Simulation summary

Q: What does MGGAC give for FePtNi₁₀ (space group C2/m) ([010] axis strained uniaxially by -2.4%)?
A: The magnetic moment is 0.92 μB per atom.

Task: estimate the r2SCAN result for YPd₂Sn (space group P2₁/m).
Answer: bulk modulus 95 GPa

Q: What does HSE06 + spin-orbit coupling give for electrons in TiSnS3 (space group Pnma)?
A: The highest power factor over relaxation time (300 K) is 14 ×10¹⁰ W/(m K² s), the highest power factor over relaxation time (600 K) is 31 ×10¹⁰ W/(m K² s) and the highest power factor over relaxation time (900 K) is 48 ×10¹⁰ W/(m K² s).

Q: What does r2SCAN give for Ti₂FeRh₂CuAl₂ (space group P-4m2)?
A: The electrons per atom (filled shells, Ti 3d) is 2.8, the band centre from the Fermi level (filled shells, Ti 3d) is -2.42 eV, the electrons per atom (filled shells, Fe 3d) is 6.9, the band centre from the Fermi level (filled shells, Fe 3d) is -1.84 eV, the electrons per atom (filled shells, Rh 4d) is 8.4 and the band centre from the Fermi level (filled shells, Rh 4d) is -3.35 eV.

Q: What does r2SCAN give for TaCo2Ru (space group P4/mmm)?
A: The mean Bader charge (Ta) is 1.28 e, the mean Bader charge (Co) is -0.27 e and the mean Bader charge (Ru) is -0.73 e.

Task: estimate the r2SCAN+rVV10 result for Cs₂Tl₃InI₆ (space group C2/m).
Answer: computed least direct gap 2.60 eV and computed band gap with spin-orbit coupling 2.35 eV

Task: estimate the rVV10 result for Zr₂Pt₂Se₇Te (space group P3m1) ([1-100] axis strained uniaxially by +0.5%).
Answer: lowest optical phonon at the zone centre (negative if imaginary) 19.89 cm⁻¹

Q: What does r2SCAN+rVV10 give for Bi₂O₂Se (bismuth oxyselenide) (space group C2/c)?
A: The mean Bader charge (Bi) is 1.70 e, the mean Bader charge (O) is -1.24 e and the mean Bader charge (Se) is -0.91 e.